Calculated properties

LDA gives Sn3ZnS4 [Pm-3m, no. 221] a lowest q = 0 optical phonon frequency ν_opt (minus sign if imaginary) of -103.3 cm-1.
SevenNet-0+D3(BJ) (machine-learned potential) predicts that ilmenite-type NaNbO3 [R-3, no. 148] has a lowest q = 0 optical phonon frequency ν_opt (minus sign if imaginary) of 146.6 cm-1.
r2SCAN gives epsilon-Ti2N [P42/mnm] (-1% biaxial strain in the (110) plane) a lowest q = 0 optical phonon frequency ν_opt (minus sign if imaginary) of 73.16 cm-1.
PBEsol predicts that Hg3STe2 [P3m1, no. 156] has a lowest q = 0 optical phonon frequency ν_opt (minus sign if imaginary) of 17.02 cm-1.
PET-OMat-S (machine-learned potential) gives V2W [I4/mmm, no. 139] a lowest q = 0 optical phonon frequency ν_opt (minus sign if imaginary) of 193.6 cm-1.
PBEsol gives MoMgZn2 [P4/mmm, no. 123] a lowest q = 0 optical phonon frequency ν_opt (minus sign if imaginary) of 108.2 cm-1.
HSE06 predicts that Y2Se3 [C2/m, no. 12] ((001) plane strained biaxially by +3%) has a lowest q = 0 optical phonon frequency ν_opt (minus sign if imaginary) of 68.38 cm-1.
PBEsol predicts that Ga3Al2P3N2 [R3m, no. 160] has a lowest q = 0 optical phonon frequency ν_opt (minus sign if imaginary) of 58.46 cm-1.